DFT results

DFT (PBEsol) run on CuK2RbCsAs2 (R3m, rhombohedral) (remark: without LO-TO splitting) finished: top optical phonon = 323 cm⁻¹
HISS run on ordered Zn0.2Hg0.8Te (R3m, rhombohedral) finished: volume = 33.3 Å³ per atom
r2SCAN meta-GGA run on La10Si8N3 (P-62m, hexagonal) finished: interband ε2 (0.5 eV) = 26, interband ε2 (0.75 eV) = 15, interband ε2 (1 eV) = 9.8, interband ε2 (1.25 eV) = 13, interband ε2 (1.5 eV) = 16, interband ε2 (2 eV) = 15
r2SCAN meta-GGA run on Sn4Ni (P4/mmm, tetragonal) finished: elastic constant (C11) = 110 GPa, elastic constant (C12) = 61.0 GPa, elastic constant (C13) = 32.8 GPa, elastic constant (C33) = 146 GPa, elastic constant (C44) = 19.9 GPa, elastic constant (C66) = 39.1 GPa
r2SCAN with HSE06 band edges run on Zn2Si2As3P (C2), Si vacancy, in the growth that favours it most finished: formation energy with Fermi level in mid gap = 2.18 eV
r2SCAN+rVV10 run on MoTa8TiCu8Ag22Te36Se4 (P-4, tetragonal) finished: bulk modulus = 26 GPa
r2SCAN meta-GGA run on IrNiFe2 (I4/mmm, tetragonal) finished: largest spin moment within a sphere = 3.14 μB
HSE03 run on ordered ScAs0.5Sb0.5 (P4/mmm, tetragonal) finished: calculated band gap = 0.00 eV